Calculated properties

compound; space group; system; method; remark; result
AlAs0.625P0.375/In0.4375Al0.1875Ga0.375P heterojunction, (001) orientation, at the in-plane lattice constant of GaAs; -; -; HSE06 + SOC; -; "barrier height for electrons going from the first layer to the second layer 0.321 eV; barrier height for holes going from the first layer to the second layer -0.079 eV; calculated bandgap of the first layer 1.935 eV; calculated bandgap of the second layer 2.177 eV"
SrPd2Si2 (strontium palladium silicide); I4/mmm; -; DFT (r2SCAN); -; "superconducting gap Δ 0.31 meV; spread in the pairing gap Δ 44 %; London length λ_L 46 nm; superconducting coherence length 270 nm; phonon-enhanced Sommerfeld coefficient 10 mJ/(K² mol of formula units); spin-summed Fermi-level DOS 0.54 per eV per atom"
ILaTe; Pmmn; -; r2SCAN+rVV10; -; "average QTAIM atomic volume of La 23.7 Å^3; average QTAIM atomic volume of Te 49.9 Å^3; average QTAIM atomic volume of I 53.9 Å^3"
Y-Rh-Zn-In compound YRh4ZnIn2; P4/mmm; -; DFT (r2SCAN); -; "reflectivity for light of wavelength 450 nm 51 %; reflectivity for light of wavelength 550 nm 48 %; reflectivity for light of wavelength 633 nm 56 %; reflectivity for light of wavelength 650 nm 56 %"
AgCdCuSe4Sn; I-4; Fe incorporated on the Sn sublattice (Fe_{Sn}), under the most favorable growth conditions for the defect; r2SCAN+rVV10 with HSE06 band edges; further charges may be stable; "formation energy at the VBM for charge state -1 1.00 eV; formation energy at the VBM for charge state -2 2.40 eV"
CaY2S3 (calcium yttrium sulfide); P-3m1; -; DFT (r2SCAN); -; "crystal density 4.01 g cm⁻³; ΔE vs. competing phases -4 meV atom⁻¹; atomisation energy per atom 5.52 eV per atom; DOS at E_F 0.29 per eV per atom"
alpha-Cl9Cs3Sb2; P321; -; SCAN; -; formation enthalpy -1.6 eV per atom
ScTaGe (scandium tantalum germanide); I4/mmm; -; DFT (r2SCAN); -; "Sc-3d N(E_F) per eV per Sc atom 0.85; Ta-5d N(E_F) per eV per Ta atom 0.74; Ge-4s N(E_F) per eV per Ge atom 0.008; Ge-4p N(E_F) per eV per Ge atom 0.24"
V-W-Mo compound V4W4Mo5; C2/m; -; DFT (r2SCAN); -; ρλ along the worst axis 10.1 ×10⁻¹⁶ Ω m²
AgCuAl2Te4 (silver copper aluminum telluride); I-42m; -; DFT (LDA); -; formation enthalpy -0.3 eV per atom
Ni2PtSi4 (nickel platinum silicide); R-3m; -; DFT (r2SCAN); -; "wavelength of the dip in R(λ) 490 nm; reflectance R(λ_dip) 40 %"
N2OTi2; Cmc21; -; DFT-PBEsol; -; "minimum optical phonon frequency ω_min at the Γ point (imaginary modes negative) 106.0 cm⁻¹; average electronic part of the relative permittivity 6.009; directionally averaged lattice thermal conductivity κ_L at 300 K 8.699 W m⁻¹ K⁻¹; Tr(κ_L)/3 at 300 K with zero isotopic mass variance 8.739 W m⁻¹ K⁻¹; static refractive index n(0) averaged over directions 2.451"